Simulation summary

* turquoise (CuAl6(PO4)4(OH)8·4H2O): r2SCAN shifted to the HSE06 gap refractive index at 589 nm (at 32° from a) 1.57, refractive index at 589 nm (at 59° from a) 1.58, refractive index at 589 nm (at 50° from b) 1.62
* Ba2OsOF6 (Cc, No. 9): r2SCAN shifted to the HSE06 gap refractive index at 589 nm (perpendicular to the bc plane) 1.64, refractive index at 589 nm (along b) 1.65, refractive index at 589 nm (along c) 4.43
* NaAg(NO2)2 (Fdd2): r2SCAN shifted to the HSE06 gap refractive index at 589 nm (along a) 1.55, refractive index at 589 nm (along b) 2.00, refractive index at 589 nm (along c) 1.70
* C10H14CuO4 (P2_1/c, No. 14): r2SCAN+rVV10 shifted to the HSE06 gap refractive index at 589 nm (at 8° from c) 1.63, refractive index at 589 nm (along b) 1.74, refractive index at 589 nm (nearly perpendicular to the bc plane) 1.85
* Rb2LaAcSe4 (P2/m): r2SCAN+rVV10 shifted to the HSE06 gap refractive index at 589 nm (perpendicular to the ab plane) 2.23, refractive index at 589 nm (along b) 2.37, refractive index at 589 nm (along a) 2.37
* KAuPaTe3 (Cmcm, No. 63): r2SCAN+rVV10 shifted to the HSE06 gap refractive index at 589 nm (along a) 3.11, refractive index at 589 nm (along b) 2.85, refractive index at 589 nm (along c) 3.06
* C2H6O6Sr (P2_12_12_1, No. 19): r2SCAN+rVV10 shifted to the HSE06 gap refractive index at 589 nm (along a) 1.51, refractive index at 589 nm (along b) 1.58, refractive index at 589 nm (along c) 1.56
* pyrostilpnite (Ag3SbS3): r2SCAN shifted to the HSE06 gap refractive index at 589 nm (at 9° from c) 3.16, refractive index at 589 nm (nearly perpendicular to the bc plane) 3.19, refractive index at 589 nm (along b) 3.22; vs measured: Ag3SbS3 (pyrargyrite): refractive index 3.084 (in the basal plane, red light)
* RbY(TeO3)2 (Pnma, No. 62): r2SCAN shifted to the HSE06 gap refractive index at 589 nm (along a) 1.84, refractive index at 589 nm (along b) 1.95, refractive index at 589 nm (along c) 1.90
* RbSn2(AsO4)3 (R-3c, No. 167): r2SCAN shifted to the HSE06 gap refractive index at 589 nm (across c) 1.70, refractive index at 589 nm (along c) 1.72
* KSnAsS5 (Pbam, No. 55): r2SCAN+rVV10 shifted to the HSE06 gap refractive index at 589 nm (along a) 2.58, refractive index at 589 nm (along b) 2.60, refractive index at 589 nm (along c) 2.58
* C19H15N3O3 (P-1): r2SCAN+rVV10 shifted to the HSE06 gap refractive index at 589 nm (at 30° from a) 1.75, refractive index at 589 nm (at 45° from b) 1.83, refractive index at 589 nm (another way at 45° from b) 2.09
* Cs2SnAsH (P2_1/m, No. 11): r2SCAN+rVV10 shifted to the HSE06 gap refractive index at 589 nm (at 40° from c) 2.60, refractive index at 589 nm (at 31° from a) 2.79, refractive index at 589 nm (along b) 3.45
* MnTi(PO4)2 (R3, No. 146): r2SCAN+U shifted to the HSE06 gap refractive index at 589 nm (across c) 1.88, refractive index at 589 nm (along c) 1.90
* SnGe2Se3 (P2_1/m, No. 11): r2SCAN+rVV10 shifted to the HSE06 gap refractive index at 589 nm (along b) 4.92, refractive index at 589 nm (at 17° from c) 3.85, refractive index at 589 nm (at 24° from a) 4.05
* CsTbBeSe3 (Cmcm, No. 63): r2SCAN+rVV10 shifted to the HSE06 gap refractive index at 589 nm (along a) 2.43, refractive index at 589 nm (along b) 2.27, refractive index at 589 nm (along c) 2.41